[r2SCAN+U] magnesium manganese oxide Mg2Mn3O7 [P-1, no. 2]: elastic constant C44 = 74.6 GPa, elastic constant C55 = 63.2 GPa, elastic constant C66 = 84.8 GPa, elastic constant C14 = 1.4 GPa, elastic constant C15 = 11.3 GPa, elastic constant C16 = 10.5 GPa
[r2SCAN] niobium manganese boride NbMn2B4 [Immm, no. 71]: elastic constant C11 = 589 GPa, elastic constant C12 = 143 GPa, elastic constant C13 = 91.6 GPa, elastic constant C22 = 449 GPa, elastic constant C23 = 115 GPa, elastic constant C33 = 560 GPa
[r2SCAN] scandium selenide Sc5Se4 [I4/m, no. 87]: elastic constant C11 = 88.0 GPa, elastic constant C12 = 64.0 GPa, elastic constant C13 = 36.2 GPa, elastic constant C33 = 115 GPa, elastic constant C44 = 26.7 GPa, elastic constant C66 = 34.5 GPa
[r2SCAN+rVV10] Ag2In2SiSe6 [Cc, no. 9]: elastic constant C44 = 16.9 GPa, elastic constant C55 = 18.1 GPa, elastic constant C66 = 17.2 GPa, elastic constant C15 = -1.7 GPa, elastic constant C25 = 0.0 GPa, elastic constant C35 = -1.7 GPa
[r2SCAN+U] ZnNiTiO4 [Imma]: elastic constant C11 = 264 GPa, elastic constant C12 = 107 GPa, elastic constant C13 = 156 GPa, elastic constant C22 = 349 GPa, elastic constant C23 = 134 GPa, elastic constant C33 = 237 GPa
[r2SCAN+rVV10] K4(CO3)2·3H2O [C2/c]: elastic constant C44 = 14.4 GPa, elastic constant C55 = 17.9 GPa, elastic constant C66 = 12.7 GPa, elastic constant C15 = -2.6 GPa, elastic constant C25 = 4.8 GPa, elastic constant C35 = 0.9 GPa
[r2SCAN] cobalt palladium antimonide CoPdSb4 [P2/m, no. 10]: elastic constant C46 = -10.6 GPa
[r2SCAN+rVV10] titanium fluoride TiF4 [P21/c, no. 14]: elastic constant C44 = 33.2 GPa, elastic constant C55 = 18.8 GPa, elastic constant C66 = 19.9 GPa, elastic constant C15 = -7.9 GPa, elastic constant C25 = 0.7 GPa, elastic constant C35 = -8.5 GPa